Computed values

Calculations on MgHfRh₂ [Fm-3m] with r²SCAN yield a mean Bader charge (Mg) of 1.58 e, a mean Bader charge (Hf) of 1.66 e and a mean Bader charge (Rh) of -1.62 e.
Calculations on interstitial Lu in Lu₃ScO₆ [R-3] (in the growth that favours it most) with r2SCAN with HSE06 band edges yield a formation energy with Fermi level at valence band top (charge +3) of -8.54 eV, a formation energy with Fermi level at valence band top (charge +2) of -4.78 eV, a formation energy with Fermi level at valence band top (charge +1) of -0.52 eV, a formation energy with Fermi level at valence band top (charge 0) of 4.88 eV, a formation energy with Fermi level at valence band top (charge -1) of 10.48 eV and a formation energy with Fermi level at valence band top (charge -2) of 17.38 eV.
With MACE-MPA-0 (machine-learned potential), we obtain for Ba3CaTi4O10 [I4/mmm] a bulk modulus of 117 GPa.
With r²SCAN, we obtain for HfTiMoPt [F-43m] a states at the Fermi level per eV per atom of its element (Hf 5d) of 0.24, a states at the Fermi level per eV per atom of its element (Ti 3d) of 0.46, a states at the Fermi level per eV per atom of its element (Mo 4d) of 0.24 and a states at the Fermi level per eV per atom of its element (Pt 5d) of 0.29.
Calculations on Re₂S₂TeSe [Imm2] with HSE06 yield a volume of 20 Å³/atom.
Calculations on electron carriers in ordered CdTe₀.₇₅Se₀.₂₅ [R3m] with r2SCAN + SOC (remark: The undoped crystal's own electrons and holes change the coefficient by 10 μV/K or more up to 10¹⁸ per cm³ at 900 K, and the second set's often at heavier doping and lower temperature too. Those values hang on the gap, and on giving electrons and holes the same relaxation time. r2SCAN usually makes a gap too narrow. HSE06 gives these bands a gap of 0.91 eV) yield a Seebeck coefficient at 300 K (doping 1e+18 per cm³) of -200 μV/K, a Seebeck coefficient at 300 K (doping 1e+19 per cm³) of -68 μV/K and a Seebeck coefficient at 300 K (doping 1e+20 per cm³) of -22 μV/K.
With r²SCAN, we obtain for AcCdSi [Imma] a permittivity at 633 nm (ε1) of 3.3 and a permittivity at 633 nm (ε2) of 20.
With r2SCAN+rVV10, we obtain for Ba₂In₂Bi₅ [P4/mmm] (remark: metallic, and in good metals electrons carry most of the heat) a bulk over shear modulus of 4.58, a longitudinal sound speed of 2.53 km/s, a transverse sound speed of 1.04 km/s, a mean sound speed of 1.18 km/s, a Debye temperature of 109 K and a minimum lattice thermal conductivity of 0.25 W/(m K).
Calculations on LiZn(111) [Fd-3m] deposited on AlGa₃N₄(010) [Cm] [wurtzite (11-20)] with r2SCAN+rVV10 (remark: this method failed a lab check: work of separation) yield a work of separation of 1.56 J/m².
Calculations on PdTa2Se6 [C2/m] with LDA yield a density of states within about 0.2 eV of the Fermi level of 0.515 states/eV per atom.
Calculations on UFeGa₅ [P4/mmm] with r²SCAN yield a mean Bader basin volume (U) of 20.6 Å³, a mean Bader basin volume (Fe) of 13.6 Å³ and a mean Bader basin volume (Ga) of 17.8 Å³.
Calculations on BaGa4O7 [P63/m] (at 300 K) with r²SCAN yield a lattice thermal conductivity of 5.8 W/(m K), an isotopically pure lattice thermal conductivity of 5.8 W/(m K), a lattice thermal conductivity in 100 nm grains of 3.6 W/(m K), a lattice thermal diffusivity of 2.3 mm²/s, an isochoric heat capacity of 2.48 MJ/(m³ K) and a heat capacity weighted anharmonic linewidth percent of frequency of 2.0.